trigonal MgPb3Sn2S6 [P3m1]; r2SCANh; computed bandgap energy: 0.48 eV
monoclinic Cu7Ge3 [C2/m]; DFT-r2SCAN; width of the energy range where the principal components of Re ε differ in sign: 0.00 eV; avg. Im ε_inter for λ from 800 to 2500 nm: 46
orthorhombic LaSnBi [Cmcm]; r2SCAN+rVV10; λ at the reflectance dip: 520 nm; minimum reflectance of the dip: 46 %
tetragonal BaPdTe [I4_1md], V_Te, optimal growth conditions for forming the defect; r2SCAN+rVV10 with HSE06 band edges; formation energy at the VBM for charge state +2: 2.52 eV; formation energy at the VBM for charge state +1: 2.27 eV; formation energy at the VBM for charge state 0: 1.58 eV